DFT results

MnGeOSe (space group P4/nmm) was studied in r²SCAN+rVV10 shifted to the HSE06 gap, where its calculated onset above band gap equals 0.12 eV, its onset of direct absorption at 10 per μm equals 1.90 eV, its direct absorption at 589 nm equals 12 per μm and its efficiency of an ideal solar cell 0.5 μm thick by direct absorption equals 28.8 %. N1 Pd1 Zr2 (space group P6₃/mmc, hexagonal) was studied in PBEsol, where its lowest optical phonon at the zone centre (negative if imaginary) equals 49.20 cm⁻¹, its resistivity from phonons at 300 K (in the basal plane) equals 59.63 μΩ cm, its resistivity from phonons at 300 K (along c) equals 96.03 μΩ cm, its electron-phonon coupling constant λ equals 0.849 and its electrons' mean free path at 300 K equals 1.977 nm. Co1 O24 P6 V5 (space group P1, triclinic) was studied in r²SCAN+U, where its energy above hull equals 63 meV/atom and its density equals 3.43 g/cm³. Ni1 Si1 Zr1(1 0 1) (space group Pnma, orthorhombic) was studied in RPBE, where its adsorption energy of whole N2 in RPBE equals -0.74 eV. B2 Mn2 Y1 (space group I4/mmm, tetragonal) was studied in PET-OMat-S (machine-learned potential) (remark: without LO-TO splitting), where its top optical phonon equals 532 cm-1. Within r²SCAN+rVV10, Cs2 K1 Pa1 Se4 (space group P2/m, monoclinic) is found to have an energy of formation of -1.58 eV/atom. Br7 Tc1 Tl3 (space group Cm, monoclinic) was studied in r²SCAN+rVV10 shifted to the HSE06 gap, where its calculated onset above band gap equals 0.09 eV, its onset of direct absorption at 10 per μm equals 2.23 eV, its direct absorption at 589 nm equals 0.00 per μm and its efficiency of an ideal solar cell 0.5 μm thick by direct absorption equals 18.6 %. Within r2SCAN, Ba3 Ga2 O8 Zr1(11-22) (space group P-3m1, trigonal) (terminated by Ga over BaO) is found to have an outer atoms move out from slab middle (Ga) of -0.69 Å.